First-principles data

| Crystal | Space group | Method | Net magnetic moment [μB per atom] |
|---|---|---|---|
| MoMn2GeN | P4/mmm | r²SCAN | 0.00 |
| Ni4PdPtCo2 | Pmm2 | optB88-vdW+SOC | 0.84 |